DFT-PBEsol run on TiWAl2 (space group P4/mmm), on the lattice of TiCuAl2 finished: frequency of the lowest Γ-point optical mode (negative values denote imaginary frequencies) = 164.7 cm⁻¹
CHGNet 0.3.0 (machine-learned potential) run on alpha-germanium monotelluride, (11-20) in-plane biaxial strain of +1% finished: frequency of the lowest Γ-point optical mode (negative values denote imaginary frequencies) = 40.49 cm⁻¹
DFT (LDA) run on hcp Ag (space group P63/mmc), at 1.5 GPa finished: frequency of the lowest Γ-point optical mode (negative values denote imaginary frequencies) = 84.72 cm⁻¹
DFT (LDA) run on CsCl-type ScMg, -1% uniaxial deformation along [110] finished: frequency of the lowest Γ-point optical mode (negative values denote imaginary frequencies) = 276.1 cm⁻¹